Our DFT code (r2SCAN) gives Sn in +1.5% strained Si(001) in the presence of Br (Δμ = −0.4 eV) an excess surface free energy per unit area of 0.714 J m-2, a surface-clearing potential of -1.10 eV, a distance from a phase boundary of 0.68 eV and a ΔE_seg of -0.257 eV.
VASP (PBE) gives Si in Ge(001) at +0.5% strain under Sb at Δμ = −0.2 eV an excess surface free energy per unit area of 0.402 J m-2, a surface-clearing potential of -0.639 eV, a distance from a phase boundary of 0.44 eV and a ΔE_seg of 0.0542 eV.